Within PBEsol, NbRuRhPt (space group Pmmm) is found to have a formation energy of -0.5 eV atom⁻¹.